Simulation summary

According to DFT (PBEsol), ZnF3 (#140) has a unit cell volume (16 atoms) of 214.6 Å³ and a volume per atom of 13.41 Å³.
According to PET-OMat-S (machine-learned potential), La3GeS2 (#71) has a unit cell volume (12 atoms) of 327.7 Å³.
According to GFN1-xTB (tight binding), 4H-Cu (P63/mmc) has a unit cell volume (4 atoms) of 55.93 Å³.
At the DFT (PBEsol) level, ScPd2Zn3 (#99) shows a unit cell volume of 90.37 Å³ and a number of atoms in the cell of 6.
At the r2SCAN+rVV10 level, calcium scandate (CaSc2O4) (#62) shows a unit cell volume of 325.4 Å³, a number of formula units Z of 4 and a volume per atom of 11.62 Å³.
According to r2SCAN+rVV10, Hg2OS (P1) has a unit cell volume of 333.0 Å³ and a number of atoms in the cell of 16.
According to DFT (r2SCAN), K3PdH5 (#127) has a unit cell volume (Z = 2) of 312.5 Å³ and a volume per atom of 17.36 Å³.
According to r2SCANh, Be16Ge15SbAs32 (#81) has a unit cell volume of 1267 Å³, a number of formula units Z of 1 and a volume per atom of 19.80 Å³.
At the DFT (PBEsol) level, Bi3InTe6 (#36) shows a unit cell volume of 1377 Å³ and a number of formula units Z of 4.
According to r2SCAN+rVV10, AgGaTeS (#24) has a unit cell volume of 403.8 Å³ and a number of formula units Z of 4.
According to DFT (r2SCAN), Zr3Be2B4 (#12) has a unit cell volume of 201.4 Å³ and a number of formula units Z of 2.
According to DFT (r2SCAN), CaAg4Ga2 (#166) has a unit cell volume (hexagonal axes) of 413.9 Å³ and a number of atoms in the cell of 21.
At the MS0 level, Fr2PIBr4 (#107) shows a unit cell volume (Z = 2) of 690.0 Å³.
According to rVV10, A15 V3Ir has a unit cell volume of 111.5 Å³, a number of atoms in the cell of 8 and a volume per atom of 13.94 Å³.
According to rev-vdW-DF2, graphite (C) (P63/mmc) has a unit cell volume of 34.92 Å³ and a number of atoms in the cell of 4.
At the DFT (r2SCAN) level, NbPt3 (I4/mmm) shows a unit cell volume of 125.1 Å³ and a number of formula units Z of 2.
According to DFT (PBE), HfWO5 (P-1) has a unit cell volume (14 atoms) of 176.5 Å³.
According to DFT (r2SCAN), YCd (#166) has a unit cell volume (hexagonal axes) of 156.4 Å³ and a number of atoms in the cell of 6.
At the r2SCAN+rVV10 level, strontium subnitride (Sr2N) (#166) shows a unit cell volume (hexagonal axes, Z = 3) of 263.8 Å³.
According to DFT (r2SCAN), BO (P21/c) has a unit cell volume (Z = 4) of 84.00 Å³ and a volume per atom of 10.50 Å³.
According to DFT (PBEsol), Mn3SnC (#221) has a unit cell volume of 56.71 Å³ and a number of formula units Z of 1.
At the rigid-ion Morse (force field) level, Ba2Sc2O5 (P4/mmm) shows a unit cell volume (9 atoms) of 143.3 Å³ and a volume per atom of 15.92 Å³.
At the DFT (r2SCAN) level, Y3CuGeSe7 (#173) shows a unit cell volume of 564.2 Å³ and a number of atoms in the cell of 24.
At the DFT (LDA) level, HfSnGe2O8 (#35) shows a unit cell volume of 254.0 Å³ and a number of atoms in the cell of 24.
At the DFT (PBEsol) level, yttrium orthoaluminate (YAlO3) (#62) shows a unit cell volume of 202.6 Å³ and a number of atoms in the cell of 20.
According to r2SCAN+rVV10, KInTe2 (I4/mcm) has a unit cell volume (16 atoms) of 545.6 Å³ and a volume per atom of 34.10 Å³.
According to hybrid DFT (HSE06), wurtzite-derived orthorhombic zinc tin nitride (#33) has a unit cell volume (16 atoms) of 215.2 Å³ and a volume per atom of 13.45 Å³.
According to rigid-ion Morse (force field), MgGeO3 (Cm) has a unit cell volume (Z = 4) of 217.6 Å³.
At the PET-OMAD-S+D3(BJ) (machine-learned potential) level, Mg4WTe3O16 (#5) shows a unit cell volume (48 atoms) of 533.6 Å³ and a volume per atom of 11.12 Å³.
According to DFT (r2SCAN), Cr2V4N7 (#187) has a unit cell volume (13 atoms) of 107.6 Å³ and a volume per atom of 8.280 Å³.
According to TM, Cu3Au-type NiPt3 has a unit cell volume (4 atoms) of 56.11 Å³.
According to DFT (r2SCAN), In4Bi3SbO8 (#166) has a unit cell volume (hexagonal axes, Z = 3) of 794.3 Å³.